DFT results

formula  space group  case  experimental value  method  remark  result
La2SiO5  C2/c  -1.5% biaxial strain in the (001) plane  La2SiO5 (P21/c): optical gap = 4.94 eV (undoped, indirect Tauc plot, diffuse reflectance)  r²SCAN+SOC  -  theoretical energy gap 4.53 eV
Hf₆In₅Zn  Cmmm, orthorhombic  -  -  r2SCAN  -  Hf–In nearest-neighbor distance 3.00 Å; Hf–Zn nearest-neighbor distance 3.04 Å; Zn–In nearest-neighbor distance 3.04 Å; distance between nearest indium atoms 3.08 Å
KNaS₂Zn  C2/c, monoclinic  -  -  r²SCAN+rVV10  -  V_zz(S) -4.56 ×10²¹ V/m²; quadrupole asymmetry parameter for sulfur 0.82; S quadrupolar coupling constant C_Q (absolute value) 7.65 MHz; max. NQR freq. (S) 4.23 MHz
C₄H₈Li₂N₈O₁₀  P-1, triclinic  -  -  r²SCAN+rVV10  -  volume per atom 9.1 Å³ per atom
4H-SiC  P63mc  Si on C's site next to interstitial C  -  r2SCAN  at or just beyond a band edge in HSE06  E(0/-2) - E_VBM 2.73 eV
HfZrAl2  Amm2  -  -  WC  -  theoretical energy gap 0.00 eV
O₆RuSr₃  P1, triclinic  -  -  r2SCAN  -  C44 45.3 GPa; C55 39.7 GPa; C66 51.9 GPa; C14 0.6 GPa; C15 -7.1 GPa; C16 8.1 GPa
HfNa₄O₄  P-1, triclinic  -  -  HSE06  -  theoretical minimum direct band gap 4.46 eV; theoretical E_gap with SO coupling 4.41 eV; theoretical SOC-corrected minimum direct gap 4.45 eV
Ni12ZnB5  Immm  -  -  r2SCAN  -  PDOS(E_F) of nickel 3d orbitals per eV per atom of Ni 0.51; PDOS(E_F) of zinc 3d orbitals per eV per atom of Zn 0.010; PDOS(E_F) of boron 2p orbitals per eV per atom of B 0.19
B₂CoGaO₆  R-3, rhombohedral  calculated at 300 K  -  r²SCAN+U  -  phonon thermal conductivity 29 W/(m K); κ_L (isotopically pure) 29 W/(m K); κ_lat (grain size 100 nm) 15 W/(m K); phonon thermal diffusivity D_ph 9.7 mm²/s; ρc_v 2.95 MJ/(m³ K); heat-capacity-weighted anharmonic linewidth (% of frequency) 0.82
Fe5Si3  P63/mcm  -  ordered moment = 1.55 μB (D8_8 (Mn5Si3 type), for Fe, 0 K, 6g site)  r2SCAN  -  highest spin moment in any atom-centred sphere 2.45 Bohr magnetons; altermagnetic stabilisation energy, min E_other − min E_AM -225 meV per magnetic atom
Cs3LaBi2O6  P-3m1  -  -  r²SCAN+rVV10  -  average Bader charge of Cs 0.81 e; average Bader charge of La 2.19 e; average Bader charge of Bi 1.55 e; average Bader charge of O -1.29 e
C₂RhSeTi₄  P-6m2, hexagonal  -  -  r2SCAN  -  C11 329 GPa; C12 89.1 GPa; C13 128 GPa; C33 349 GPa; C44 53.9 GPa
La₂MnPt₉  P4/mmm, tetragonal  -  -  r2SCAN  -  V_zz(La) -1.86 ×10²¹ V/m²; quadrupole asymmetry parameter for lanthanum 0.00; La quadrupolar coupling constant C_Q (absolute value) 9.24 MHz; max. NQR freq. (La) 1.98 MHz
Mg3InSn  P21/m  -  -  r2SCAN  -  plasma energy 5.86 eV; rms Fermi velocity ⟨v_F²⟩^(1/2) 9.17 ×10⁵ m/s; ρλ 14.2 ×10⁻¹⁶ Ω m²; minimum plasma energy ħω_p 4.52 eV; maximum Drude plasma frequency 6.50 eV; figure of merit ρλ along the optimal transport axis 11.7 ×10⁻¹⁶ Ω m²
ScPd5S  P4/mmm  -  -  r2SCAN  -  V_zz(Sc) -0.05 ×10²¹ V/m²; quadrupole asymmetry parameter for scandium 0.00; Sc quadrupolar coupling constant C_Q (absolute value) 0.246 MHz; max. NQR freq. (Sc) 0.053 MHz; V_zz(S) 3.19 ×10²¹ V/m²; quadrupole asymmetry parameter for sulfur 0.00
Co₆FeMn₅  Cmmm, orthorhombic  -  -  r²SCAN+rVV10  doubtful: it includes the strain energy of another functional's geometry  formation enthalpy -0.19 eV atom⁻¹
Ga₅In₇  Pmm2, orthorhombic  -  -  r2SCAN  -  unscreened free-carrier plasma energy ħω_p 8.86 eV; smallest principal value of unscreened ħω_p 7.99 eV; lowest-energy plasmon 11.86 eV; quasi-static Q_LSPR (−ε_1/ε_2) at 633 nm 2.7; total solar absorptance of an opaque surface 9 %; visible light transmission (VLT) through a 10 nm film 12 %
HgPbSe2  P-4m2  +3% biaxial strain in the (110) plane  -  r2SCAN  -  volume per atom 34.5 Å³ per atom
SrCaO2  I41/amd  Li on Sr's site  -  DD-RSH-CAM  further charges may be stable  acceptor ionization energy (0/-1) 1.93 eV; E_CBM - E(0/-1) 4.75 eV
Ca₂O₈Ta₂V  C2/c, monoclinic  -  -  r²SCAN+U  -  highest spin moment in any atom-centred sphere 2.22 Bohr magnetons
MnPd₁₄W  P4/mmm, tetragonal  -  -  r2SCAN  -  theoretical E_gap with SO coupling 0.00 eV
Mo3Ga8  C2/m  -  -  r2SCAN  -  Mo 4d electron count per atom (filled states) 5.6; band center ε_4d − E_F of occupied Mo states -2.17 eV; Ga 4s electron count per atom (filled states) 1.0; band center ε_4s − E_F of occupied Ga states -6.76 eV; Ga 4p electron count per atom (filled states) 2.0; band center ε_4p − E_F of occupied Ga states -4.23 eV
CrNbO₆Y  Pmn2₁, orthorhombic  -  -  r²SCAN+U  -  ρ 5.32 g/cm3; formation energy with respect to competing phases 72 meV/atom